Simulation summary

Q: What does r²SCAN give for MnAl2(131) (space group No. 63) (MnAl2 termination above MnAl2)?
A: The work function is 4.4 eV.

Task: estimate the r²SCAN result for ordered RuAs0.5P1.5 (space group No. 6).
Answer: Fröhlich coupling constant α for electrons 0.332, stabilisation energy of the electron polaron 15 meV, electron polaron mass 0.75 m₀, hole Fröhlich coupling constant 0.214, hole-polaron binding energy Eb 9.4 meV and m_pol (holes) 0.31 m₀

Q: What does r²SCAN give for PbBi6O4(PO4)4 (space group No. 2)?
A: The convex hull distance ΔE_hull is 0.0 meV/atom, the cohesive energy of the solid is 4.75 eV/atom, the ρ is 7.38 g/cm³ and the formation energy with SOC is -1.836 eV/atom.

Task: estimate the HSE result for PtSe2Br6 (space group No. 2).
Answer: calculated smallest valence-to-conduction band separation at the same k-point 2.45 eV, calculated fundamental gap including spin–orbit effects 2.27 eV and calculated smallest direct gap including spin–orbit coupling (SOC) 2.29 eV

Q: What does r²SCAN give for Y5Zn2In (space group No. 140)?
A: The ΔHf is -0.4 eV/atom.

Q: What does HSE06 with spin–orbit coupling give for the InGaN (In fraction 0.125)–AlGaN (Al fraction 0.5) heterointerface on a (0001) GaN substrate?
A: The conduction band discontinuity ΔEc (positive if higher in Al0.5Ga0.5N) is 0.907 eV, the calculated band gap Eg of In0.125Ga0.875N is 2.746 eV and the calculated band gap Eg of Al0.5Ga0.5N is 4.121 eV.

Q: What does r²SCAN give for Ti3PdN (space group No. 74)?
A: The shortest Ti–N bond length is 2.06 angstrom and the shortest Ti–Pd bond length is 2.57 angstrom.

Measurements on Cu6Sn5 (C2/c) find a linear thermal expansion coefficient of 16.3 10⁻⁶/K (η, monoclinic, 298 to 333 K).
Q: What does r2SCAN, quasi-harmonic to first order give for Cu6Sn5 (space group C2/c)?
A: The mean linear thermal expansion coefficient at 300 K from r2SCAN is 17.8 ×10⁻⁶ K⁻¹, the r²SCAN mean coefficient of linear thermal expansion (CLTE) between 300 and 1000 K is 18.3 ×10⁻⁶ K⁻¹, the r2SCAN Grüneisen parameter γ at 300 K is 2.13 and the αV BT (300 K, r²SCAN) is 4.85 MPa/K.